DFT results

When Cs2KRbMg2Cd2Sb4 (Fmm2) is calculated with PBEsol (remark: doubtful: the gap is so narrow that the bands may be inverted), the effective mass of electrons is 0.14 m0. We ran r2SCAN+rVV10 on MnPa$_2$S$_6$ (Pnnm) and found that its effective mass of electrons is 10.00 m0. When Ba$_3$SrH$_4$N$_4$ (Imm2) is calculated with PBEsol, the effective mass of electrons is 0.33 m0. When Ba$_3$MgTa$_2$S$_9$ (P$\bar{3}$m1) is calculated with TASK, the effective mass of electrons is 0.32 m0. When KSeO2H (P21/m) is calculated with r²SCAN (remark: doubtful), the effective mass of electrons is 1.23 m0. When YInWO$_6$ (P4$_2$nm) is calculated with r²SCAN, the effective mass of electrons is 2.10 m0. We ran HSEsol on MgPb2ZnSe4 (P-42m) and found that its effective mass of electrons is 0.29 m0. When Zr$_2$N$_2$O (I4/mmm) is calculated with r²SCAN (remark: doubtful), the effective mass of electrons is 0.37 m0. We ran r2SCAN+U+rVV10 on MnNp2Cl8 (C2/m) and found that its effective mass of electrons is 36.00 m0. We ran MS-PBEl on lithium gallium selenide (P3m1) and found that its effective mass of electrons is 0.14 m0. We ran HISS on magnesium pyrovanadate (P$\bar{1}$) (+1% uniaxial strain along [010]) (remark: doubtful) and found that its effective mass of electrons is 4.64 m0. When SbI$_2$Cl (Imm2) is calculated with r2SCAN+rVV10, the effective mass of electrons is 0.40 m0.